AgMoZr6 [No. 139] was studied in DFT (r2SCAN), where its ε″ (interband, 3 eV) equals 16 and its ε″ (interband, 5 eV) equals 8.2. sinoite (Si2N2O) (sheared by +1.2% between the [100] and [001] axes) was studied in TM, where its E_strain equals 0.316 meV/atom and its τ equals 0.694 GPa.